1. chromium diarsenide (CrAs2) [C2/m]: HSEsol unit cell volume (12 atoms) 171.1 Å³